Simulation summary

- ZrMnGe, thin film exposing the (001) face, roughly 14 angstroms thick, using the ordered phase's crystallographic axes: SOGGA average DOS within approximately ±0.2 eV of the Fermi level 0.808 states/eV per atom, spin polarization around the Fermi energy -1.44 %, largest single-site spin moment (m_max) 1.487 Bohr magnetons